Calculated properties

With DFT-r2SCAN, we obtain for the (10-11) facet of delafossite EuCuO2 (top layer a half-occupied layer of O, then Eu) an E_vac − E_F of 3.71 eV.
Calculations on the (001) surface of α-Ta5Si3 (I4/mcm) (ending in half a plane of Si over 2 Ta) with DFT-r2SCAN yield an E_vac − E_F of 4.35 eV.
With optB86b-vdW, we obtain for the (10-1) facet of TiTe3 (No. 11) an E_vac − E_F of 4.81 eV.
Calculations on the (210) surface of Ru4Al3B2 (P4/mmm) (ending in half a plane of Al over Ru) with DFT-r2SCAN yield an E_vac − E_F of 4.17 eV.
With MS-B86bl, we obtain for the (100) surface of CSi7 (C2/m) (7.5 Å film) an E_vac − E_F of 4.78 eV.
With DFT-r2SCAN, we obtain for the (001) surface of LuNi2Si2 (I4/mmm) (ending in Lu over Si) an E_vac − E_F of 3.17 eV.
Calculations on the (11-20) facet of Nb3S4 (No. 176) (top layer S, then Nb) with DFT-r2SCAN yield an E_vac − E_F of 5.08 eV.
Calculations on the (100) surface of LaIr4B4 (P42/n) (ending in half a plane of La over Ir) with DFT-r2SCAN yield an E_vac − E_F of 3.11 eV.
Calculations on the (100) facet of MgCu2-type ZrW2 (top layer Zr, then 2 W) with DFT-r2SCAN yield an E_vac − E_F of 3.57 eV.
Calculations on the (10-11) facet of Fe3Pb2 (No. 166) with DFT-r2SCAN yield an E_vac − E_F of 4.17 eV.
Calculations on the (101) facet of MnNi3Ge2 (No. 11) with DFT-r2SCAN yield an E_vac − E_F of 4.52 eV.
With DFT-r2SCAN, we obtain for the (10-10) facet of Hf5CSb3 (No. 193) an E_vac − E_F of 4.14 eV.
Calculations on the (110) facet of Ag (No. 225) (top layer a half-occupied layer of Ag, then Ag) with DFT-r2SCAN yield an E_vac − E_F of 4.14 eV. In the lab, it shows a work function of 4.5 eV (single crystal, (110) face).
Calculations on the (100) facet of ZrNi4Ag (No. 216) (top layer 2 Ni, then Zr) with DFT-r2SCAN yield an E_vac − E_F of 4.63 eV.
With DFT-r2SCAN, we obtain for the (10-11) facet of Mg6Pt2Ag (No. 164) (film 3.6 angstroms in thickness) an E_vac − E_F of 3.40 eV.
Calculations on a (110) film of ZrTiPd2 (about 13 Å thick (on the ordered crystal's own axes), with Ni for the outermost Pd) with HISS yield an E_vac − E_F of 3.58 eV.
Calculations on the (010) facet of Y6Ag5Au (No. 65) (top layer Ag, then Y2Ag) with DFT-r2SCAN yield an E_vac − E_F of 3.36 eV.
Calculations on the (001) facet of Nb2B (No. 140) with DFT-r2SCAN yield an E_vac − E_F of 4.88 eV.
With DFT-r2SCAN, we obtain for the (011) surface of Ta7WSi16 (F222) an E_vac − E_F of 4.26 eV.
Calculations on the (310) facet of Zr3Al2O (No. 213) with DFT-r2SCAN yield an E_vac − E_F of 3.71 eV.
With DFT-r2SCAN, we obtain for the (110) surface of Zr3Au2Al (Fd-3m) (ending in half a plane of Au over 2 Zr) an E_vac − E_F of 3.57 eV.
With DFT-r2SCAN, we obtain for the (100) surface of CuCoSe2 (P-42m) an E_vac − E_F of 4.51 eV.
With r²SCAN+SOC, we obtain for the (110) facet of MgHf2Ir3 (No. 123) (film 8.9 angstroms in thickness) an E_vac − E_F of 4.46 eV.
Calculations on the (0001) facet of La2Y3Ge3 (No. 193) with DFT-r2SCAN yield an E_vac − E_F of 2.16 eV.